DFT (PBEsol) gives cubic PdTe (palladium monotelluride) (Fm-3m, cubic) a unit-cell volume (8 atoms) of 166.9 Å³. DFT (r2SCAN) gives orthorhombic Pt2HfSi (Pnma, orthorhombic) a volume of the conventional unit cell (16 atoms) of 255.8 Å³. hybrid DFT (HSE06) gives orthorhombic MgCd2SSe2 (Immm, orthorhombic) a unit cell volume of 255.8 Å³ and a number of atoms in the cell of 12. DFT (r2SCAN) predicts that SrCaFePbO6 (F-43m) has a conventional cell volume of 515.5 Å³ and a number of atoms in the cell of 40. vdW-DF3-opt2 gives cubic Kr (krypton) (Fm-3m, cubic) a volume of the conventional unit cell of 176.4 Å³ and a number of atoms in the cell of 4. r2SCAN+rVV10 gives orthorhombic RhPt2 (Immm, orthorhombic) a volume of the unit cell of 88.44 Å³, a number of atoms in the cell of 6 and a volume per atom of 14.74 Å³. PET-MAD-S 1.6+D3(BJ) (machine-learned potential) predicts that 10H-zinc sulfide (P6_3mc, hexagonal) has a unit-cell volume of 385.6 Å³ and a number of formula units Z of 10. PET-OMat-S (machine-learned potential) gives rhombohedral Sc2NS (R3m, rhombohedral) a volume of the conventional unit cell (hexagonal axes, 12 atoms) of 175.0 Å³.